* erbium iridium boride (ErIr3B2) (space group P6/mmm): r²SCAN (remark: 4f levels left out) E_above_hull 5 meV/atom, total density of states (TDOS) at EF 0.30 per eV per atom, γ_band 4.20 mJ/(mol K²), mass density 16.01 g/cm3, E_form (SOC) -0.751 eV atom⁻¹ [measured: ErIr3B2 (C2/m): density = 16.16 g/cm³ (calculated from unit cell, X-ray diffraction)]
* terbium iridium silicide (TbIrSi3) (space group I4mm): r²SCAN (remark: 4f levels left out) E_above_hull 0.0 meV/atom, total density of states (TDOS) at EF 0.25 per eV per atom, γ_band 2.95 mJ/(mol K²), mass density 8.48 g/cm3, E_form (SOC) -0.837 eV atom⁻¹
* Nb-Fe-Ru compound NbFeRu2 (space group Fm-3m): r²SCAN E_above_hull 0.0 meV/atom, cohesive energy Ec 6.15 eV atom⁻¹, total density of states (TDOS) at EF 0.28 per eV per atom, γ_band 2.64 mJ/(mol K²), mass density 10 g/cm3
* Cr-Ni-Ga compound CrNi9Ga2 (space group P4/mmm): r²SCAN E_above_hull 4 meV/atom, cohesive energy Ec 4.44 eV atom⁻¹, total density of states (TDOS) at EF 0.83 per eV per atom, γ_band 23.5 mJ/(mol K²), mass density 9.07 g/cm3
* Ag-Sn compound AgSn (space group P21/m): r²SCAN E_above_hull 115 meV/atom, cohesive energy Ec 2.95 eV atom⁻¹, total density of states (TDOS) at EF 0.36 per eV per atom, γ_band 1.70 mJ/(mol K²), mass density 8.56 g/cm3, E_form (SOC) 0.118 eV atom⁻¹
* Mg5PdIn6 (space group Immm): r²SCAN E_above_hull 52 meV/atom, cohesive energy Ec 2.44 eV atom⁻¹, total density of states (TDOS) at EF 0.37 per eV per atom, γ_band 10.4 mJ/(mol K²), mass density 5.89 g/cm3
* Y-Zn compound Y2Zn3 (space group Fdd2): r²SCAN E_above_hull 71 meV/atom, cohesive energy Ec 2.89 eV atom⁻¹, total density of states (TDOS) at EF 0.87 per eV per atom, γ_band 10.20 mJ/(mol K²), mass density 5.89 g/cm3
* Sc-W-Mo compound ScWMo2 (space group Imm2): r²SCAN E_above_hull 122 meV/atom, cohesive energy Ec 5.70 eV atom⁻¹, total density of states (TDOS) at EF 0.79 per eV per atom, γ_band 7.40 mJ/(mol K²), mass density 10.48 g/cm3, E_form (SOC) 0.123 eV atom⁻¹
* Y-Mg-Rh compound YMgRh2 (space group P4/mmm): r²SCAN E_above_hull 0.0 meV/atom, cohesive energy Ec 4.88 eV atom⁻¹, total density of states (TDOS) at EF 0.35 per eV per atom, γ_band 3.32 mJ/(mol K²), mass density 7.64 g/cm3
* HoNiSi2 (space group Cmcm): r²SCAN E_above_hull 0.0 meV/atom, total density of states (TDOS) at EF 0.33 per eV per atom, γ_band 3.12 mJ/(mol K²), mass density 7.31 g/cm3
* hafnium tantalum carbide (Hf3TaC4) (space group R-3m): r²SCAN E_above_hull 10 meV/atom, cohesive energy Ec 8.20 eV atom⁻¹, total density of states (TDOS) at EF 0.20 per eV per atom, γ_band 3.84 mJ/(mol K²), mass density 13.11 g/cm3, E_form (SOC) -1.009 eV atom⁻¹
* hafnium niobium silicide (Hf5NbSi4) (space group P4/m): r²SCAN E_above_hull 3 meV/atom, cohesive energy Ec 6.54 eV atom⁻¹, total density of states (TDOS) at EF 0.52 per eV per atom, γ_band 12.3 mJ/(mol K²), mass density 10.37 g/cm3, E_form (SOC) -0.853 eV atom⁻¹
* LaSc2Ga2 (space group I4/mmm): r²SCAN E_above_hull 54 meV/atom, cohesive energy Ec 4.10 eV atom⁻¹, total density of states (TDOS) at EF 0.67 per eV per atom, γ_band 7.90 mJ/(mol K²), mass density 5.04 g/cm3
* La-Mg compound La2Mg17 (space group P63/mmc): r²SCAN E_above_hull 0.0 meV/atom, cohesive energy Ec 2.04 eV atom⁻¹, total density of states (TDOS) at EF 0.43 per eV per atom, γ_band 19.2 mJ/(mol K²), mass density 2.44 g/cm3
* Ti-Nb-Mo compound TiNb4Mo (space group P-3m1): r²SCAN E_above_hull 48 meV/atom, cohesive energy Ec 6.01 eV atom⁻¹, total density of states (TDOS) at EF 1.30 per eV per atom, γ_band 18.30 mJ/(mol K²), mass density 8.24 g/cm3
* Sc2HfZrAs4 (space group P2/m): r²SCAN E_above_hull 17 meV/atom, cohesive energy Ec 5.36 eV atom⁻¹, total density of states (TDOS) at EF 0.42 per eV per atom, γ_band 8.00 mJ/(mol K²), mass density 6.78 g/cm3, E_form (SOC) -1.414 eV atom⁻¹
* Ni-Rh-Pt compound Ni3Rh3Pt2 (space group Pmmm): r²SCAN E_above_hull 35 meV/atom, cohesive energy Ec 5.24 eV atom⁻¹, total density of states (TDOS) at EF 1.04 per eV per atom, γ_band 19.68 mJ/(mol K²), mass density 13.77 g/cm3, E_form (SOC) -0.037 eV atom⁻¹
* Ca-Mg-Cu compound Ca5MgCu (space group P4/mmm): r²SCAN E_above_hull 91 meV/atom, cohesive energy Ec 2.26 eV atom⁻¹, total density of states (TDOS) at EF 0.96 per eV per atom, γ_band 15.89 mJ/(mol K²), mass density 2.04 g/cm3
* VGa2Al8 (space group C2/m): r²SCAN E_above_hull 68 meV/atom, cohesive energy Ec 3.61 eV atom⁻¹, total density of states (TDOS) at EF 0.36 per eV per atom, γ_band 9.5 mJ/(mol K²), mass density 3.90 g/cm3
* Sc3Fe7Co2 (space group R-3m): r²SCAN E_above_hull 73 meV/atom, cohesive energy Ec 4.65 eV atom⁻¹, total density of states (TDOS) at EF 0.50 per eV per atom, γ_band 14.0 mJ/(mol K²), mass density 6.31 g/cm3
* Zr-Rh-Ga compound Zr3RhGa3 (space group Cmcm): r²SCAN E_above_hull 70 meV/atom, cohesive energy Ec 5.16 eV atom⁻¹, total density of states (TDOS) at EF 0.77 per eV per atom, γ_band 12.67 mJ/(mol K²), mass density 7.66 g/cm3
* La-Rh-Ir-Ga compound La2RhIrGa4 (space group Amm2): r²SCAN E_above_hull 52 meV/atom, cohesive energy Ec 4.77 eV atom⁻¹, total density of states (TDOS) at EF 0.62 per eV per atom, γ_band 11.76 mJ/(mol K²), mass density 8.73 g/cm3, E_form (SOC) -0.797 eV atom⁻¹
* alpha-Ti2Se: r²SCAN E_above_hull 0.0 meV/atom, cohesive energy Ec 4.89 eV atom⁻¹, total density of states (TDOS) at EF 0.63 per eV per atom, γ_band 4.44 mJ/(mol K²), mass density 5.96 g/cm3
* Ho-Ir compound Ho5Ir3 (space group P63/mcm): r²SCAN (remark: 4f levels left out) E_above_hull 47 meV/atom, total density of states (TDOS) at EF 0.54 per eV per atom, γ_band 10.24 mJ/(mol K²), mass density 12.86 g/cm3, E_form (SOC) -0.894 eV atom⁻¹
* HfCr2 (space group Cmcm): r²SCAN E_above_hull 99 meV/atom, cohesive energy Ec 4.35 eV atom⁻¹, total density of states (TDOS) at EF 0.62 per eV per atom, γ_band 4.35 mJ/(mol K²), mass density 9.92 g/cm3, E_form (SOC) 0.095 eV atom⁻¹ [measured: HfCr2 (C14, P63/mmc): density = 10.2 g/cm³]
* Hf4Fe3Ni (space group Pmmm): r²SCAN E_above_hull 71 meV/atom, cohesive energy Ec 5.71 eV atom⁻¹, total density of states (TDOS) at EF 0.48 per eV per atom, γ_band 9.12 mJ/(mol K²), mass density 12.47 g/cm3, E_form (SOC) -0.210 eV atom⁻¹
* Sc-Al compound Sc4Al3 (space group P6/mmm): r²SCAN E_above_hull 92 meV/atom, cohesive energy Ec 4.18 eV atom⁻¹, total density of states (TDOS) at EF 1.06 per eV per atom, γ_band 17.43 mJ/(mol K²), mass density 3.06 g/cm3
* RbCuPaTe4 (space group P21/m): r2SCAN+rVV10 E_above_hull 9 meV/atom, cohesive energy Ec 3.97 eV atom⁻¹, total density of states (TDOS) at EF 0.16 per eV per atom, γ_band 2.73 mJ/(mol K²), mass density 6.70 g/cm3, E_form (SOC) -0.857 eV atom⁻¹
* Fe-Pd compound Fe4Pd5 (space group P63/mcm): r²SCAN E_above_hull 75 meV/atom, cohesive energy Ec 4.41 eV atom⁻¹, total density of states (TDOS) at EF 0.69 per eV per atom, γ_band 14.58 mJ/(mol K²), mass density 9.88 g/cm3
* Ba5PtSb2 (space group Pnma): r2SCAN+rVV10 E_above_hull 0.0 meV/atom, cohesive energy Ec 3.94 eV atom⁻¹, total density of states (TDOS) at EF 0.50 per eV per atom, γ_band 9.52 mJ/(mol K²), mass density 6.02 g/cm3, E_form (SOC) -1.072 eV atom⁻¹
* La-Au-Cd compound LaAuCd2 (space group Cmcm): r²SCAN E_above_hull 0.0 meV/atom, cohesive energy Ec 2.96 eV atom⁻¹, total density of states (TDOS) at EF 0.51 per eV per atom, γ_band 4.80 mJ/(mol K²), mass density 9.61 g/cm3, E_form (SOC) -0.595 eV atom⁻¹
* titanium chromium antimonide (Ti10CrSb5) (space group I422): r²SCAN E_above_hull 18 meV/atom, cohesive energy Ec 4.44 eV atom⁻¹, total density of states (TDOS) at EF 0.78 per eV per atom, γ_band 29.4 mJ/(mol K²), mass density 6.51 g/cm3, E_form (SOC) -0.497 eV atom⁻¹